DFT results

formula	space group	theory	excited-electron lifetime at 2 eV from one-shot GW [fs]	inelastic mean free path (IMFP) of 2 eV electrons from G₀W₀ [nm]	inelastic mean free path (IMFP) of 5 eV electrons from G₀W₀ [nm]	inelastic lifetime τ of 2 eV holes in the G0W0 approximation [fs]	inelastic mean free path (IMFP) of 2 eV holes from G₀W₀ [nm]
monoclinic Ag$_2$Au$_2$In	C2/c	G0W0 from r2SCAN	16.7	19.4	4.02	16.6	15.3
tetragonal NiPdTe	P4/nmm	G0W0 from r2SCAN	5.4	3.2	1.7	2.1	0.4